DFT results

Crystal & Symmetry & Case & expt. & Method & Remark & Surface energy γ [J/m2] \\
\hline
Pt$_3$Si$_3$Ti$_2$Zr(11$\bar{2}$0) surface & P3m1, No. 156 & 6.3 Å thick & - & WC & doubtful: it includes the strain energy of another functional's geometry & 2.32 \\
In$_2$Pd$_2$Sc(0001) surface & P$\bar{3}$m1, No. 164 & 10.9 Å thick & - & PBEsol & - & 1.08 \\
Ni4GaGe & Pmn21 & (120) surface, no spin & - & r²SCAN & - & 1.66 \\
Ag$_2$O$_8$Sr$_5$(112) surface & I4/mmm, No. 139 & - & - & r²SCAN & - & 0.94 \\
As$_4$Ga$_2$MgSi(001) surface & I$\bar{4}$2m, No. 121 & terminated by half a layer of Ga over 2 As & - & r²SCAN & - & 0.86 \\
O$_8$Sb$_2$Te(011) surface & P2$_1$/c, No. 14 & - & - & r²SCAN & - & 1.29 \\
O$_8$P$_2$SrVZn(001) surface & P$\bar{1}$, No. 2 & - & - & r²SCAN+U & - & 0.78 \\
CrTa$_2$(102) surface & I4/mmm, No. 139 & - & - & r²SCAN+rVV10 & - & 3.06 \\
Cu$_2$Ga$_2$LaMg(10$\bar{1}$0) surface & P$\bar{3}$m1, No. 164 & 11.0 Å thick & - & HSE06 & doubtful: it includes the strain energy of another functional's geometry & 1.35 \\
Au6AgSn8 & R-3 & (0001) surface, 12.5 Å film & - & HISS & doubtful: it includes the strain energy of another functional's geometry & 0.32 \\
wurtzite ZnTe & P63mc & (10-10) surface & ZnTe (F-43m): surface energy = 0.56 J/m² ((110) face, fracture energy, fracture experiments) & r²SCAN+rVV10 & - & 0.40 \\
Au$_{10}$SrZn$_2$(012) surface & Fmmm, No. 69 & - & - & r²SCAN & - & 0.89 \\
Cs$_2$H$_2$N(112) surface & C2, No. 5 & - & - & r²SCAN+rVV10 & - & 0.10 \\
BaSrPtZn & R3m & (11-20) surface, 6.7 Å film & - & r²SCAN+SOC & doubtful: it includes the strain energy of another functional's geometry & 0.62 \\
PS$_4$Sc$_5$(010) surface & Immm, No. 71 & 10.3 Å thick & - & HISS & doubtful: it includes the strain energy of another functional's geometry & 0.68 \\
In$_3$SbTe$_3$(310) surface & Cm, No. 8 & - & - & r²SCAN+rVV10 & - & 0.48 \\
C$_2$H$_3$CuN$_4$S(001) surface & P2$_1$/c, No. 14 & terminated by half a layer of N over H & - & r²SCAN+rVV10 & - & 0.29 \\
Ag$_4$Mg$_5$Pd$_6$Si$_{16}$(210) surface & F$\bar{4}$3m, No. 216 & - & - & r²SCAN & - & 0.83 \\
MoW$_3$(211) surface & Fm$\bar{3}$m, No. 225 & - & - & r²SCAN & - & 3.57 \\
AlTi$_2$W(110) surface & Fm$\bar{3}$m, No. 225 & 8.9 Å thick & - & AM05 & doubtful: it includes the strain energy of another functional's geometry & 2.47 \\
CaFeO$_4$Sm(100) surface & Aem2, No. 39 & - & - & r²SCAN+U & - & 1.14 \\
Bi$_2$Li$_8$O$_{10}$Pd(001) surface & C2/m, No. 12 & terminated by Li over O & - & r²SCAN & - & 0.60 \\
CuAu-ordered GaInSb$_2$(210) surface & P$\bar{4}$m2, No. 115 & - & - & r²SCAN+rVV10 & - & 0.65 \\
Ru2AlSi & Fm-3m & (110) surface & - & r²SCAN & - & 2.26 \\